Calculated properties

PBE gives ZrSi2O6 in C2 a unit cell volume of 294.3 Å³, a number of atoms in the cell of 18 and a volume per atom of 16.35 Å³.
r²SCAN gives K5Ba3O3 in P4/nmm a unit cell volume of 1040 Å³ and a number of formula units Z of 2.
r2SCAN+U predicts that Y5U2O12 in P1, triclinic has a unit cell volume of 271.3 Å³, a number of atoms in the cell of 19 and a volume per atom of 14.28 Å³.
PBE gives YMn12B6 in R-3m, rhombohedral a unit cell volume (hexagonal axes) of 587.7 Å³, a number of formula units Z of 3 and a volume per atom of 10.31 Å³.